Calculated properties

Crystal, Symmetry, Method, Result
alpha-quartz silicon dioxide, -, LDA, volume of the conventional unit cell 110.9 Å³; number of atoms in the cell 9
HfZrO4, Cmmm, WC, conventional cell volume 151.1 Å³; number of atoms in the cell 12
lithium metaborate (LiBO2), "Pna21, orthorhombic", r2SCAN, cell volume 114.7 Å³; number of formula units Z 4; volume per atom 7.170 Å³
Np3Sn5Si2, Cmmm, r2SCAN, volume of the conventional unit cell (20 atoms) 489.0 Å³
Zr3Nb3Ir2, "R32, rhombohedral", r2SCAN, "unit cell volume (hexagonal axes, Z = 3) 439.3 Å³; volume per atom 18.30 Å³"
Ti, Fm-3m, revTPSS, conventional cell volume (4 atoms) 67.71 Å³; volume per atom 16.93 Å³
CuBiW2O8, "P1, triclinic", PET-MAD-S 1.6+D3(BJ) (machine-learned potential), unit cell volume 157.2 Å³; number of formula units Z 1; volume per atom 13.10 Å³
Ga3PAs2, "C2/m, monoclinic", PBEsol, unit cell volume 214.9 Å³; number of atoms in the cell 12; volume per atom 17.91 Å³
Sr16V7SiO32, "P-1, triclinic", r2SCAN+U, cell volume V (56 atoms) 731.9 Å³
VMo2P, "I-42m, tetragonal", r2SCAN, unit cell volume (Z = 8) 446.4 Å³; volume per atom 13.95 Å³
WMnFeB2, "Cmmm, orthorhombic", r2SCAN, cell volume V 198.4 Å³; number of atoms in the cell 20; volume per atom 9.920 Å³
HfMo3O6, "R-3, rhombohedral", r2SCAN, unit-cell volume (hexagonal axes) 797.4 Å³; number of formula units Z 6; volume per atom 13.29 Å³
W5Ti3, "R32, rhombohedral", PBEsol, unit cell volume (hexagonal axes) 380.6 Å³; number of atoms in the cell 24
KF2, I4/mmm, PET-MAD-S 1.6 (machine-learned potential), unit-cell volume (Z = 2) 98.35 Å³
Li4RhH4, "I4/m, tetragonal", PET-MAD-S 1.6 (machine-learned potential), cell volume V (Z = 2) 157.1 Å³
Ba5Zn3O, "P4/mmm, tetragonal", r2SCAN+rVV10, volume of the conventional unit cell 281.5 Å³; number of formula units Z 1; volume per atom 31.28 Å³